DFT results

- BaMgTe2 (R3m): MACE-MPA-0 (machine-learned potential) heat of formation -1.23 eV/atom
- SrCa2PuTe4 (P2/m, No. 10): r2SCAN+rVV10 V_zz(Sr) -0.34 ×10²¹ V/m², Sr-site field-gradient asymmetry parameter 0.02, absolute value of eQV_zz/h at the strontium nucleus 2.48 MHz, highest Sr NQR frequency 0.413 MHz
- TaB2(10-11) (P6/mmm) on top of Li3P(10-10) (P63/mmc): r2SCAN+rVV10 (remark: this method failed a lab check: work of separation) work of separation W_sep 1.22 J/m2
- CsV2I8 (P-1, No. 2): r2SCAN+U+rVV10 mean net atomic charge of Cs from Bader analysis 0.84 e, mean net atomic charge of V from Bader analysis 1.40 e, mean net atomic charge of I from Bader analysis -0.46 e